Mg15Ag [P-6m2] by r2SCAN meta-GGA => 4d-projected local density of states at the Fermi level per eV per silver atom 0.029
Y5IrGe2 [Pnma] by r2SCAN meta-GGA => 4d-projected local density of states at the Fermi level per eV per yttrium atom 0.81, 5d-projected local density of states at the Fermi level per eV per iridium atom 0.17, 4s-projected local density of states at the Fermi level per eV per germanium atom 0.015, 4p-projected local density of states at the Fermi level per eV per germanium atom 0.30
YbMnSi [Pnma] by r2SCAN meta-GGA => 5d-projected local density of states at the Fermi level per eV per ytterbium atom 0.20, 4f-projected local density of states at the Fermi level per eV per ytterbium atom 1.47, 3d-projected local density of states at the Fermi level per eV per manganese atom 0.25, 3p-projected local density of states at the Fermi level per eV per silicon atom 0.13
Ti4AgGa5 [P4/mmm] by r2SCAN meta-GGA => 3d-projected local density of states at the Fermi level per eV per titanium atom 1.04, 4d-projected local density of states at the Fermi level per eV per silver atom 0.044, 4s-projected local density of states at the Fermi level per eV per gallium atom 0.025, 4p-projected local density of states at the Fermi level per eV per gallium atom 0.17
PrAu2Al2 [P4/nmm] by r2SCAN meta-GGA => 5d-projected local density of states at the Fermi level per eV per praseodymium atom 1.01, 5d-projected local density of states at the Fermi level per eV per gold atom 0.10, 3p-projected local density of states at the Fermi level per eV per aluminum atom 0.41
Sr2Ni4SnSb3 [P-4m2] by r2SCAN meta-GGA => 4d-projected local density of states at the Fermi level per eV per strontium atom 0.36, 3d-projected local density of states at the Fermi level per eV per nickel atom 0.64, 5s-projected local density of states at the Fermi level per eV per tin atom 0.097, 5p-projected local density of states at the Fermi level per eV per tin atom 0.31, 5s-projected local density of states at the Fermi level per eV per antimony atom 0.044, 5p-projected local density of states at the Fermi level per eV per antimony atom 0.40
Sc2Fe3Si4 [P21/c] by r2SCAN meta-GGA => 3d-projected local density of states at the Fermi level per eV per scandium atom 0.48, 3d-projected local density of states at the Fermi level per eV per iron atom 0.74, 3p-projected local density of states at the Fermi level per eV per silicon atom 0.20
AgSb4Te7 [P-3m1] by r²SCAN+rVV10 => 4d-projected local density of states at the Fermi level per eV per silver atom 0.19, 5s-projected local density of states at the Fermi level per eV per antimony atom 0.14, 5p-projected local density of states at the Fermi level per eV per antimony atom 0.064, 5s-projected local density of states at the Fermi level per eV per tellurium atom 0.007, 5p-projected local density of states at the Fermi level per eV per tellurium atom 0.44
Ca3Pt4Si2 [C2/m] by r2SCAN meta-GGA => 3d-projected local density of states at the Fermi level per eV per calcium atom 0.29, 5d-projected local density of states at the Fermi level per eV per platinum atom 0.27, 3p-projected local density of states at the Fermi level per eV per silicon atom 0.70
Pd7ZnSb2Te2 [I4/mmm] by r2SCAN meta-GGA => 4d-projected local density of states at the Fermi level per eV per palladium atom 0.23, 3d-projected local density of states at the Fermi level per eV per zinc atom 0.012, 5s-projected local density of states at the Fermi level per eV per antimony atom 0.033, 5p-projected local density of states at the Fermi level per eV per antimony atom 0.43, 5s-projected local density of states at the Fermi level per eV per tellurium atom 0.031, 5p-projected local density of states at the Fermi level per eV per tellurium atom 0.52
Ag5Sn [C2] by r2SCAN meta-GGA => 4d-projected local density of states at the Fermi level per eV per silver atom 0.043, 5s-projected local density of states at the Fermi level per eV per tin atom 0.075, 5p-projected local density of states at the Fermi level per eV per tin atom 0.44
CeAsSe [Pnma] by r2SCAN meta-GGA => 5d-projected local density of states at the Fermi level per eV per cerium atom 0.050, 4f-projected local density of states at the Fermi level per eV per cerium atom 0.71, 4s-projected local density of states at the Fermi level per eV per arsenic atom 0.007, 4p-projected local density of states at the Fermi level per eV per arsenic atom 0.083, 4p-projected local density of states at the Fermi level per eV per selenium atom 0.011
Sc4NbGa3 [I4/mcm] by r2SCAN meta-GGA => 3d-projected local density of states at the Fermi level per eV per scandium atom 0.47, 4d-projected local density of states at the Fermi level per eV per niobium atom 0.70, 4s-projected local density of states at the Fermi level per eV per gallium atom 0.014, 4p-projected local density of states at the Fermi level per eV per gallium atom 0.14
AlTa3Te6 [Pnma] by r²SCAN+rVV10 => 3p-projected local density of states at the Fermi level per eV per aluminum atom 0.096, 5d-projected local density of states at the Fermi level per eV per tantalum atom 1.12, 5s-projected local density of states at the Fermi level per eV per tellurium atom 0.009, 5p-projected local density of states at the Fermi level per eV per tellurium atom 0.19
Ti2F13 [P-1] by r²SCAN+rVV10 => 3d-projected local density of states at the Fermi level per eV per titanium atom 0.014, 2p-projected local density of states at the Fermi level per eV per fluorine atom 0.60
Y2Rh4Cu2B [I4/mmm] by r2SCAN meta-GGA => 4d-projected local density of states at the Fermi level per eV per yttrium atom 0.15, 4d-projected local density of states at the Fermi level per eV per rhodium atom 0.24, 3d-projected local density of states at the Fermi level per eV per copper atom 0.030, 2p-projected local density of states at the Fermi level per eV per boron atom 0.13